| Formula | Space group | Case | Method | Remark | Result |
|---|---|---|---|---|---|
| ZrTi2NiPd3As4 | Pm | - | r2SCAN | - | electronic density of states at the Fermi level N(E_F) 0.15 per eV per atom |
| wurtzite aluminium nitride | - | Co(i) defect | DD-RSH-CAM | further charges may be stable | E_ZPL (electron capture, initial charge +2) 3.59 eV; d_FC (electron capture, initial charge state +2) 0.81 eV; average vibrational quantum for electron capture by a centre of charge +2 90 meV; lower bound on the Huang–Rhys factor S for electron capture in charge state +2 9.0; classical barrier height E_b for radiationless electron capture at defect charge +2 2.40 eV; luminescence band maximum for radiative capture of an electron by the defect with charge +2 2.78 eV |
| CuFeAsO6 | C2/c | - | r²SCAN+U | without LO-TO splitting | maximum zone-center phonon frequency (no LO-TO splitting) 710 1/cm |
| Cu2MoSe4 | I-42m | - | r2SCAN | signs depend on the cell's orientation | second-harmonic generation coefficient d14 72.3 pm/V |
| Ca4GeP4 | P4_2/nmc | Ge(i) defect, in the growth regime where the defect forms most readily | r²SCAN with HSE06 band edges | further charges may be stable | formation energy with the Fermi level at midgap 1.68 eV |
| Ba2HgSe2F2 | P-4m2 | - | WC | without LO-TO splitting | maximum zone-center phonon frequency (no LO-TO splitting) 268 1/cm |
| SrZr(PO4)2 | P-1 | - | GW (G0W0@r²SCAN) | - | theoretical bandgap energy 7.46 eV |
| Sr2Zn2AsP2 | C2/m | - | r2SCAN | - | E_form -0.95 eV/atom |
| La2Ni3IrGa4 | P-4m2 | - | r2SCAN | - | CIELAB lightness L* 81; a* (CIELAB colour) -3; b* 7; chroma (C*_ab) 7 |
| FeNiCuGe2 | Pmma | - | r2SCAN | - | ρλ along the worst axis 36.1 ×10⁻¹⁶ Ω m² |
| ordered Ta0.5Nb0.5V2 | F-43m | - | r2SCAN | metallic, and in good metals electrons carry most of the heat | electronic thermal conductivity at 300 K from the Wiedemann–Franz law (PBEsol) 7.9 W/(m·K); Pugh's ductility index (B/G) 8.79; longitudinal wave velocity 5.14 km s⁻¹; speed of sound (transverse waves) 1.62 km s⁻¹; Debye velocity 1.84 km s⁻¹; Debye temperature 222 K; κ_min 0.77 W/(m·K) |
| TaMoCo6 | P-6m2 | - | r²SCAN + SOC | - | orbital magnetic moment of tantalum with spins along c -0.005 μ_B; orbital magnetic moment of molybdenum with spins along c -0.004 μ_B; orbital moment μ_L of Ta for b-axis magnetisation -0.002 μ_B; orbital moment μ_L of Mo for b-axis magnetisation 0.001 μ_B |
| sulvanite-type copper tantalum telluride | - | N(Te) defect | r²SCAN+rVV10 with HSE06 band edges | - | (−1/0) thermodynamic transition level above the valence band edge 0.19 eV; (−1/0) thermodynamic transition level below the conduction band edge 1.52 eV |
| SrMgIr2Si | P4/nmm | - | r2SCAN | - | electronic density of states at the Fermi level N(E_F) 0.22 per eV per atom |
| RbMgSbS3 | P2_1/m | - | r²SCAN+rVV10 | - | energy separation between the two highest valence bands 0.00 eV |
| Ag2ZnGeTe4 | I-4 | at 300 K | r²SCAN+rVV10 | - | a-axis lattice thermal conductivity 1.2 W/(m·K); phonon thermal conductivity along b 1.2 W/(m·K); lattice thermal conductivity along [001] 1.2 W/(m·K) |
| N (elemental nitrogen) | P-1 | uniaxially strained by +0.75% along [010] | rev-vdW-DF2 | - | volume per atom 20.4 Å3/atom |
| RbHC4O4Cl6 | C2/c | - | r²SCAN+rVV10 | - | in-plane conduction-band effective mass 2.5 mₑ; conduction-band density-of-states effective mass 2.9 mₑ; CB effective density of states at 300 K 1.3e+20 cm⁻³; splitting between the lowest and second-lowest conduction bands 0.03 eV; hole effective mass m_p* 4.0 mₑ; in-plane hole effective mass 3.6 mₑ |
| CoCuAl2 | I4/mmm | - | PBEsol | - | optical reflectivity at a wavelength of 589 nm 43.81 %; refractive index at a wavelength of 589 nm 3.288; extinction coefficient κ (λ = 589 nm) 2.240; refractive index at a wavelength of 193 nm 1.384; extinction coefficient κ (λ = 193 nm) 2.430 |
| cadmium gallium oxide spinel | - | - | r²SCAN + SOC | - | spin-orbit-induced spin splitting in the valence band 0.00 meV; valence-band spin-splitting strength α_v 0.00 eV Å; conduction-band spin splitting 0.00 meV; spin-splitting parameter α of the conduction band 0.00 eV Å |
| FePt2Cu | P4/mmm | - | r2SCAN | the crystal is unstable | negative of the reaction energy (−ΔE_r) with solid S 0.80 eV per S atom |
| HfWSi | Pnma | - | r2SCAN | - | ε_2^inter(0.5 eV) 70; ε_2^inter(0.75 eV) 42; ε_2^inter(1 eV) 30; ε_2^inter(1.25 eV) 27; ε_2^inter(1.5 eV) 22; ε_2^inter(2 eV) 20 |
| PdRh2Te6 | C2/m | - | r²SCAN+rVV10 | - | EFG V_zz (Pd) 4.14 ×10²¹ V/m²; asymmetry parameter η of the Pd EFG tensor 0.38; magnitude of the Pd quadrupole coupling constant 66.0 MHz; highest Pd NQR frequency 19.3 MHz; EFG V_zz (Rh) -2.33 ×10²¹ V/m²; asymmetry parameter η of the Rh EFG tensor 0.55 |
| (001) TbMgSn surface | I4/mmm | outermost layer Tb, subsurface Sn | r2SCAN | - | vertical relaxation of surface terbium (negative towards the centre of the slab) -0.11 Å |